formula & space group & theory & valence band complexity factor N$_v$*K* from HSE06 & m$_h$* in the lightest direction (HSE06) [m0] & maximum effective mass of holes over all directions with the HSE06 hybrid functional [m0] & smallest HSE06-calculated vertical energy distance from the hole band to the next band near the VB edge [eV] & assured p-type complexity factor at the HSE06 level & assured HSE06 hole DOS effective mass [m0] \\
\hline
AlAgSeS & I2$_1$2$_1$2$_1$ & HSE06 & 1.3 & 1.23 & 1.68 & 0.11 & 1.2 & 1.47 \\